1. Na₃Li₃Cl₄I₂ (P2/m, monoclinic): DFT-PBEsol unit-cell volume 268.4 Å³, number of formula units Z 1, volume per atom 22.37 Å³
2. HfZrAg (P4/mmm, tetragonal): PET-MAD-S 1.6 (machine-learned potential) unit cell volume 125.5 Å³, number of formula units Z 2, volume per atom 20.92 Å³